Calculated properties

| Compound | Symmetry | Functional | Root-mean-square displacement of Co along one axis at 298 K [Å] | Root-mean-square displacement of Ni along one axis at 298 K [Å] | Root-mean-square displacement of Si along one axis at 298 K [Å] |
|---|---|---|---|---|---|
| Co3NiSi8 | Pm-3m | DFT-r2SCAN | 0.060 | 0.064 | 0.066 |